Simulation summary

According to r2SCAN+rVV10, CoGeOS [P21/m] (remark: elastically unstable) has an elastic modulus c$_{11}$ of 115 GPa, an elastic modulus c$_{12}$ of 82.5 GPa, an elastic modulus c$_{13}$ of 12.8 GPa, an elastic modulus c$_{22}$ of 103 GPa, an elastic modulus c$_{23}$ of 4.4 GPa and an elastic modulus c$_{33}$ of 25.6 GPa.
At the r2SCAN level, CaRu$_2$Zn$_3$ [#191] shows an elastic modulus c$_{11}$ of 161 GPa, an elastic modulus c$_{12}$ of 75.1 GPa, an elastic modulus c$_{13}$ of 92.8 GPa, an elastic modulus c$_{33}$ of 275 GPa and an elastic modulus c$_{44}$ of 66.8 GPa.